r2SCAN+U predicts that Zn₅CoMo₁₂Si₃O₄₈ [I4̄, #82] has a unit-cell volume (Z = 2) of 7021 Å³ and a volume per atom of 50.88 Å³.
r2SCAN+rVV10 gives monoclinic MnSb2S4 [C2/m] a unit-cell volume of 656.6 Å³, a number of formula units Z of 4 and a volume per atom of 23.45 Å³.